Hf2CBi (space group P6_3/mmc) was studied in r²SCAN, where its Hf–C nearest-neighbor distance equals 2.30 angstrom and its Hf–Bi nearest-neighbor distance equals 3.09 angstrom.